Q: What does r²SCAN give for orthorhombic NbWB [Cmcm, no. 63]?
A: The modulus of rigidity is 182 GPa, the modulus of elasticity is 453 GPa, the Poisson ratio is 0.24, the theoretical density is 12.3 g/cm3, the bulk modulus (K) is 292 GPa and the universal anisotropy index (5G_V/GR + KV/KR − 6) is 0.03.